Simulation summary

GaNOZn (Pca2_1) by r2SCAN -> shear modulus 73.1 GPa, Young's modulus 192 GPa, Poisson ratio 0.31, density 5.91 g/cm³, hydrostatic bulk modulus 170 GPa, universal anisotropy index 0.19
Ba6Nb5S17 (P1) by r2SCAN -> shear modulus 10 GPa, Young's modulus 28 GPa